Simulation summary

β-Si₃N₄
functional: PBE+D3(BJ)
unit-cell volume: 147.4 Å³
number of formula units Z: 2
volume per atom: 10.53 Å³

Al1 As1 S1 Zn1 in R3m, #160
functional: DFT (r2SCAN)
unit-cell volume (hexagonal axes): 255.0 Å³
number of formula units Z: 3

O2 Sc6 Sn1 Zr1 in Cm, #8
functional: MS0
unit-cell volume: 378.4 Å³
number of atoms in the cell: 20

Al1 Ca1 Nb1 O6 Sr1 in R3, #146
functional: DFT (r2SCAN)
unit-cell volume (hexagonal axes, 30 atoms): 344.1 Å³
volume per atom: 11.47 Å³

YAH (YAlO₃)
functional: MACE-MPA-0 (machine-learned potential)
unit-cell volume: 120.7 Å³
number of atoms in the cell: 10

W6PtAl in Pm-3
functional: PET-OMAD-S (machine-learned potential)
unit-cell volume: 122.8 Å³
number of formula units Z: 1

Au1 In1 Pt1 in Imma, #74
functional: PET-OMat-S (machine-learned potential)
unit-cell volume: 258.7 Å³
number of formula units Z: 4

Hg9 Pd6 Te2 Zn1 in P4̄m2, #115
functional: r2SCAN+rVV10
unit-cell volume: 388.6 Å³
number of formula units Z: 1
volume per atom: 21.59 Å³

Ba1 F4 Mg1 in Cmc2₁, #36
functional: DFT (r2SCAN)
unit-cell volume: 347.5 Å³
number of formula units Z: 4

CdZrO3 in R32
functional: DFT (PBEsol)
unit-cell volume (hexagonal axes, Z = 6): 396.6 Å³

Cd1 Mg3 O4 in Pmmm, #47
functional: DFT (r2SCAN)
unit-cell volume: 83.21 Å³
number of formula units Z: 1

C1 Sc2 in Pnnm, #58
functional: DFT (r2SCAN)
unit-cell volume (Z = 2): 101.9 Å³